Computed values

B2 Fe5 Mn1 W2 [P4/mbm]; DFT (r2SCAN); V$_{zz}$ at the W nucleus 13.3 ×10²¹ V/m²; asymmetry parameter η of the W EFG tensor 0.28; V$_{zz}$ at the Mn nucleus -1.73 ×10²¹ V/m²; asymmetry parameter η of the Mn EFG tensor 0.00; absolute value of eQV_zz/h at the manganese nucleus 13.8 MHz; highest-frequency Mn NQR line 4.15 MHz
Cs1 I6 Pb1 Sc1 [P312]; r²SCAN+rVV10; V$_{zz}$ at the Cs nucleus -2.42 ×10²¹ V/m²; asymmetry parameter η of the Cs EFG tensor 0.00; absolute value of eQV_zz/h at the cesium nucleus 0.201 MHz; highest-frequency Cs NQR line 0.043 MHz; V$_{zz}$ at the Pb nucleus 1.04 ×10²¹ V/m²; asymmetry parameter η of the Pb EFG tensor 0.00
CuPdF4 [P21/c]; r²SCAN+U; V$_{zz}$ at the Cu nucleus -16.3 ×10²¹ V/m²; asymmetry parameter η of the Cu EFG tensor 0.08; absolute value of eQV_zz/h at the copper nucleus 86.6 MHz; highest-frequency Cu NQR line 43.3 MHz
LaYCl6 [R-3]; r²SCAN+rVV10; V$_{zz}$ at the Cl nucleus 5.31 ×10²¹ V/m²; asymmetry parameter η of the Cl EFG tensor 0.35; absolute value of eQV_zz/h at the chlorine nucleus 10.5 MHz; highest-frequency Cl NQR line 5.35 MHz
lithium hexatitanate [C2/m]; DFT (r2SCAN); V$_{zz}$ at the Li nucleus 0.34 ×10²¹ V/m²; asymmetry parameter η of the Li EFG tensor 0.65; absolute value of eQV_zz/h at the lithium nucleus 0.325 MHz; highest-frequency Li NQR line 0.174 MHz
Rb2PtF8 [C2/m]; DFT (r2SCAN); V$_{zz}$ at the Rb nucleus -3.73 ×10²¹ V/m²; asymmetry parameter η of the Rb EFG tensor 0.65; absolute value of eQV_zz/h at the rubidium nucleus 12.1 MHz; highest-frequency Rb NQR line 6.44 MHz
Ba3 Bi2 O9 Te1 [P$\bar{3}$c1]; DFT (r2SCAN); V$_{zz}$ at the Bi nucleus -16.3 ×10²¹ V/m²; asymmetry parameter η of the Bi EFG tensor 0.00; absolute value of eQV_zz/h at the bismuth nucleus 167 MHz; highest-frequency Bi NQR line 27.8 MHz; V$_{zz}$ at the Te nucleus -0.24 ×10²¹ V/m²; asymmetry parameter η of the Te EFG tensor 0.00
Al5 Ba3 Sn1 Sr2 [P$\bar{6}$m2]; DFT (r2SCAN); V$_{zz}$ at the Sr nucleus -1.79 ×10²¹ V/m²; asymmetry parameter η of the Sr EFG tensor 0.00; absolute value of eQV_zz/h at the strontium nucleus 13.2 MHz; highest-frequency Sr NQR line 2.20 MHz; V$_{zz}$ at the Sn nucleus -0.18 ×10²¹ V/m²; asymmetry parameter η of the Sn EFG tensor 0.00
Li2HgCdI6 [R3]; r²SCAN+rVV10; V$_{zz}$ at the Cd nucleus 6.44 ×10²¹ V/m²; asymmetry parameter η of the Cd EFG tensor 0.00
Ir1 Ni1 Rh3 [P$\bar{1}$]; DFT (r2SCAN); V$_{zz}$ at the Ni nucleus 0.88 ×10²¹ V/m²; asymmetry parameter η of the Ni EFG tensor 0.24; absolute value of eQV_zz/h at the nickel nucleus 3.45 MHz; highest-frequency Ni NQR line 1.74 MHz
Cu2 Ge1 Mn1 S2 Te2 [Fmm2]; DFT (r2SCAN); V$_{zz}$ at the Cu nucleus 2.19 ×10²¹ V/m²; asymmetry parameter η of the Cu EFG tensor 0.37; absolute value of eQV_zz/h at the copper nucleus 11.6 MHz; highest-frequency Cu NQR line 5.95 MHz; V$_{zz}$ at the Mn nucleus -4.03 ×10²¹ V/m²; asymmetry parameter η of the Mn EFG tensor 0.17
C$_6$H$_8$CdN$_{10}$O$_2$ [Fdd2]; r²SCAN+rVV10; V$_{zz}$ at the Cd nucleus -9.79 ×10²¹ V/m²; asymmetry parameter η of the Cd EFG tensor 0.76; V$_{zz}$ at the O nucleus -14.8 ×10²¹ V/m²; asymmetry parameter η of the O EFG tensor 0.29; absolute value of eQV_zz/h at the oxygen nucleus 9.16 MHz; highest-frequency O NQR line 2.70 MHz